Calculations on BaPdLiZn (space group #160) with GGA-PBEsol yield a unit cell volume (hexagonal axes) of 281.8 Å³, a number of atoms in the cell of 12 and a volume per atom of 23.49 Å³.
With GGA-PBEsol, we obtain for Ag₃AuS₂ (space group #166) a unit-cell volume (hexagonal axes, 18 atoms) of 442.2 Å³.
With GGA-PBEsol, we obtain for YSc₂GaN₄ (space group #8) a unit cell volume of 187.1 Å³, a number of formula units Z of 2 and a volume per atom of 11.69 Å³.
With r²SCAN, we obtain for Ag3InGa2Se6 (space group I-4) a conventional cell volume of 1244 Å³ and a number of formula units Z of 4.
With GGA-PBEsol, we obtain for Ag₂HgZrS₂Te₂ (space group #5) a unit cell volume (16 atoms) of 444.9 Å³.
With SevenNet-l3i5 (machine-learned potential), we obtain for PdAg2GaF6 (space group P-1) a volume of the unit cell (Z = 1) of 141.5 Å³ and a volume per atom of 14.15 Å³.
Calculations on VRuSi (space group F-43m) with PET-OMAD-S (machine-learned potential) yield a cell volume of 180.5 Å³, a number of formula units Z of 4 and a volume per atom of 15.04 Å³.
Calculations on Co₃PtCu₂ (space group #38) with EAM (force field) yield a volume of the conventional unit cell (12 atoms) of 139.7 Å³.
With r²SCAN, we obtain for AlVO₄ (space group #82) a unit-cell volume (12 atoms) of 244.2 Å³ and a volume per atom of 20.35 Å³.
With r2SCAN+rVV10, we obtain for Ga₄SbP₃ (space group #186) a volume of the conventional unit cell (16 atoms) of 351.4 Å³.
Calculations on ScHfMo4 (space group F-43m) with SOGGA yield a unit cell volume of 419.1 Å³, a number of atoms in the cell of 24 and a volume per atom of 17.46 Å³.
With SCAN+rVV10, we obtain for PbMgPF (space group P4/nmm) a unit cell volume of 155.2 Å³, a number of formula units Z of 2 and a volume per atom of 19.40 Å³.